Computed values

Formula, Symmetry, Case, Functional, Result
TaC10N2H10Cl4, C2/m, -, r²SCAN+rVV10, "electrons per atom (filled shells, C 2p) 2.5; band centre from the valence band top (filled shells, C 2p) -5.98 eV; electrons per atom (filled shells, Cl 3p) 5.4; band centre from the valence band top (filled shells, Cl 3p) -4.11 eV"
Nb2NiSi2, C2/m, -, r2SCAN, elastic constant (C11) 345 GPa; elastic constant (C12) 163 GPa; elastic constant (C13) 125 GPa; elastic constant (C22) 324 GPa; elastic constant (C23) 149 GPa; elastic constant (C33) 379 GPa
TlSrHfTaO6, P4/nmm, -, a fit to the RPA's screening (on r²SCAN's bands), inverse range of the screening 1.40 Å⁻¹
AuAsS, Pca21, Br substitutional on S (Br_S), r²SCAN+rVV10 with HSE06 band edges, zero phonon line (hole capture at charge 0) 0.56 eV; relaxation energy (hole capture at charge 0) 0.39 eV; mean phonon energy (hole capture at charge 0) 12 meV; lower bound on the Huang Rhys factor (hole capture at charge 0) 33.7; classical barrier to nonradiative capture (hole capture at charge 0) 0.02 eV